Calculated properties

strontium beryllium silicide SrBeSi (space group P63/mmc)
functional: DFT-r2SCAN
V/N: 21.6 Å³ per atom

barium indium oxide Ba4InO (space group Cmcm)
functional: r2SCAN+rVV10
V/N: 36.5 Å³ per atom

Rb2NaNp3O12 (space group R-3m)
functional: DFT-r2SCAN
formation energy relative to the convex hull: 66 meV per atom
cohesive energy: 5.33 eV/atom
crystallographic density Dx: 5.62 g/cm³
energy of formation including the spin-orbit interaction: -2.617 eV/atom

ScHf5Nb2Mn8Fe3 (space group P-6m2)
functional: DFT-r2SCAN
V/N: 15.9 Å³ per atom

Sc2SiO5 (space group I41/amd)
functional: DFT-r2SCAN
main component Vzz of the EFG tensor at Sc: -2.47 ×10²¹ V/m²
η of the EFG at Sc: 0.68
Sc quadrupolar coupling magnitude: 13.1 MHz
position of the highest-frequency peak in the scandium NQR spectrum: 2.67 MHz
main component Vzz of the EFG tensor at Si: 1.49 ×10²¹ V/m²
η of the EFG at Si: 0.00

CaPuV2O8 (space group I-4m2)
functional: DFT-r2SCAN
formation energy relative to the convex hull: 0.0 meV per atom
cohesive energy: 6.16 eV/atom
crystallographic density Dx: 5.24 g/cm³
energy of formation including the spin-orbit interaction: -3.052 eV/atom

intermetallic Ba4SrAu3(1 0 2) surface (space group Cc), terminated by BaAu0.5 (out of Ba4SrAu2), with a half layer of Au, Ba3Sr0.5Au1.5 (out of Ba4SrAu2) and Au beneath
functional: DFT-r2SCAN
work function φ: 2.37 eV

Cmc21 BaMgF4(010) on I-42d MgSiAs2(101)
functional: r2SCAN+rVV10 with HSE06 band edges
VBO (BaMgF4 relative to MgSiAs2): -5.25 eV
CBO (BaMgF4 relative to MgSiAs2): 2.46 eV

indium gallium arsenide InGa2As3 (space group Cc), native gallium interstitial (Ga_i), in the growth limit that most favours this defect
functional: r2SCAN+rVV10 with HSE06 band edges
remark: further charges may be stable
formation energy with the Fermi level at midgap: 2.46 eV

KAs4O6Br (space group P6/mmm), neutral vacancy on the oxygen sublattice (VO), 36-atom host supercell
functional: DFT-r2SCAN
average outward movement of the atoms coordinating the defect site: -0.078 angstrom
largest displacement magnitude among host-lattice atoms: 0.178 angstrom

KCu2Mg2V3O12 (space group C2/c)
functional: DFT-r2SCAN
mh* (∥ c): 2.4 mₑ

intermetallic MgRh2Zn8 (space group C2/m)
functional: DFT-r2SCAN
4d-projected local density of states at the Fermi level per eV per rhodium atom: 0.40
3d-projected local density of states at the Fermi level per eV per zinc atom: 0.007